Computed values

| compound | symmetry | system | theory | remark | result |
|---|---|---|---|---|---|
| C15H16Cl2N2Pd | P-1, No. 2 | - | HSE | - | computed band gap 2.8 eV |
| Ag7NbO24S6 | R-3, No. 148 | - | r2SCAN+SOC | - | valence spin splitting 0.00 meV; valence spin splitting coefficient α 0.00 eV Å; conduction spin splitting 0.00 meV; conduction spin splitting coefficient α 0.00 eV Å |
| Cu2CoSiO5 | C2/m | - | r2SCAN+U | - | electron density of states mass 12 m_e; effective density of conduction states at 300 K 1e+21 per cm³; distance to the next conduction band of its spin 0.02 eV; hole mass 3.7 m_e; hole density of states mass 3.3 m_e; effective density of valence states at 300 K 1.5e+20 per cm³ |
| TiSi(210) deposited on SrS(100) | - | - | r2SCAN+rVV10 with HSE06 band edges | this method failed a lab check: a barrier's change between two metals on one substrate | electron barrier 1.04 eV; hole barrier 2.38 eV |
| HfSSe | P3m1, No. 156 | biaxial ε∥ = -1%, (0001) plane | PET-OMAD-S+D3(BJ) (machine-learned potential) | without LO-TO splitting | highest zone-center phonon frequency 329 cm⁻¹ |
| AsNdOZn | P4/nmm, No. 129 | - | r²SCAN | - | highest phonon frequency 554 cm-1; highest longitudinal phonon frequency at gamma 542 cm-1; mean phonon frequency 205 cm-1; Debye temperature of the mean phonon frequency 393 K; widest phonon gap 78 cm-1; zero point energy 38.1 meV/atom |
| Ca2Cl2NiO10Te4 | P-1, No. 2 | at T = 300 K | r2SCAN+U | - | frequency below which heat is carried (50%) 47 cm-1; frequency below which heat is carried (90%) 282 cm-1 |
| Ba4Hf3O12Ti | Amm2, No. 38 | - | r²SCAN | - | electron density of states mass 3.6 m_e; effective density of conduction states at 300 K 1.7e+20 per cm³; distance to the next conduction band 0.13 eV; hole mass 2.4 m_e; hole density of states mass 5.2 m_e; effective density of valence states at 300 K 3e+20 per cm³ |
| BAlAs2 | Pmm2 | -1.5% biaxial strain in the (001) plane | r²SCAN | - | lowest optical phonon at the zone centre (negative if imaginary) 74.50 cm⁻¹ |
| BCo2HfRu | P4/mmm, No. 123 | - | r²SCAN | - | formation energy -0.4 eV per atom |
| Al3As2Sb | P3m1, No. 156 | 1 GPa | r²SCAN | - | lowest optical phonon at the zone centre (negative if imaginary) 39.14 cm⁻¹; mean lattice thermal conductivity at 300 K 34.84 W/(m K); lattice thermal conductivity across the c axis at 300 K 42.49 W/(m K); mean lattice thermal conductivity at 300 K with a single isotope of each element 35.20 W/(m K) |
| Nb4SiTe4 | Pbam, No. 55 | at T = 300 K | r2SCAN+rVV10 | - | median speed (heat carriers along the worst direction) 1.1 km/s; median lifetime (heat carriers along the worst direction) 170 ps |